Calculated properties

According to SevenNet-0 (machine-learned potential), Pt2Cu3 (P-3m1, no. 164) has a volume of 16 Å³ per atom.

At the r2SCAN+rVV10 level, Cs2InCl4 (C2/m, no. 12) shows a volume of 36 Å³ per atom.